| compound | theory | remark | result |
|---|---|---|---|
| orthorhombic NaAlF₄(010)/cubic BaSnO₃(110) interface | r2SCAN+rVV10 with HSE06 band edges | - | ΔEv (NaAlF₄ relative to BaSnO₃) -3.50 eV; ΔEc (NaAlF₄ relative to BaSnO₃) 3.21 eV |
| hexagonal ZnO(101̄0)/rhombohedral Ga₂O₃(011̄2) interface, lattice match 2 | r2SCAN+rVV10 with HSE06 band edges | - | ΔEv (ZnO relative to Ga₂O₃) 1.26 eV; ΔEc (ZnO relative to Ga₂O₃) -0.851 eV |
| trigonal ThCu₂P₂(0001)/trigonal SnSe₂(0001) interface | r2SCAN+rVV10 with HSE06 band edges | - | ΔEv (ThCu₂P₂ relative to SnSe₂) 0.775 eV; ΔEc (ThCu₂P₂ relative to SnSe₂) -0.145 eV |
| rhombohedral AgScO₂(011̄2)/SiO₂(110) (I4̄2d) interface | r2SCAN+rVV10 with HSE06 band edges | - | ΔEv (AgScO₂ relative to SiO₂) 2.07 eV; ΔEc (AgScO₂ relative to SiO₂) -2.24 eV |
| tetragonal CdGeAs₂(100)/tetragonal AlInAs₂(001) [zincblende (100)] interface, lattice match 4 | r2SCAN+rVV10 with HSE06 band edges | not checked against measurements | ΔEv (CdGeAs₂ relative to AlInAs₂) 0.26 eV; ΔEc (CdGeAs₂ relative to AlInAs₂) -0.69 eV |
| monoclinic ZrSe₃(001)/monoclinic SrAl₄O₇(100) interface | r2SCAN+rVV10 with HSE06 band edges | - | ΔEv (ZrSe₃ relative to SrAl₄O₇) 0.75 eV; ΔEc (ZrSe₃ relative to SrAl₄O₇) -3.89 eV |
| tetragonal SnO(001)/C-type Lu₂O₃(100) interface | r2SCAN+rVV10 with HSE06 band edges | - | ΔEv (SnO relative to Lu₂O₃) 2.29 eV; ΔEc (SnO relative to Lu₂O₃) -3.19 eV |
| cubic GaAs(110)/cubic CrN(100) interface | r2SCAN+rVV10 with HSE06 band edges | - | ΔEv (GaAs relative to CrN) 0.275 eV; ΔEc (GaAs relative to CrN) -0.0378 eV |
| I4mm BaSrTi2O6(110) [perovskite (100)] on P-421m BaTe3(001) | r2SCAN+rVV10 with HSE06 band edges | - | ΔEv (BaSrTi₂O₆ relative to BaTe₃) 0.218 eV; ΔEc (BaSrTi₂O₆ relative to BaTe₃) 2.14 eV |
| cubic SrO(100)/cubic BN(110) interface, lattice match 2 | r2SCAN+rVV10 with HSE06 band edges | - | ΔEv (SrO relative to BN) 0.882 eV; ΔEc (SrO relative to BN) -0.135 eV |
| I-42d MgGeAs2(001) on P-4m2 AlInAs2(001) [zincblende (100)] | r2SCAN+rVV10 | not checked against measurements | ΔEv (MgGeAs₂ relative to AlInAs₂) 0.04 eV; ΔEc (MgGeAs₂ relative to AlInAs₂) 0.13 eV |
| tetragonal BaTe₃(100)/hexagonal SrIn₂P₂(101̄0) interface | r2SCAN+rVV10 with HSE06 band edges | - | ΔEv (BaTe₃ relative to SrIn₂P₂) -1.41 eV; ΔEc (BaTe₃ relative to SrIn₂P₂) -1.03 eV |
| Fdd2 PdF4(100) on I4122 CdAs2(100) | r2SCAN+rVV10 with HSE06 band edges | - | ΔEv (PdF₄ relative to CdAs₂) -1.93 eV; ΔEc (PdF₄ relative to CdAs₂) 0.12 eV |
| tetragonal InGaSb₂(100) [zincblende (110)]/hexagonal WSe₂(0001) interface | r2SCAN+rVV10 with HSE06 band edges | - | ΔEv (InGaSb₂ relative to WSe₂) 0.66 eV; ΔEc (InGaSb₂ relative to WSe₂) -0.64 eV |
| monoclinic SrAl₄O₇(100)/chalcopyrite MgGeP₂(001) interface | r2SCAN+rVV10 with HSE06 band edges | - | ΔEv (SrAl₄O₇ relative to MgGeP₂) -1.74 eV; ΔEc (SrAl₄O₇ relative to MgGeP₂) 1.77 eV |
| cubic AlSb(110)/chalcopyrite CuInTe₂(110) interface | DFT-HSE06 | - | ΔEv (AlSb relative to CuInTe₂) -0.03 eV |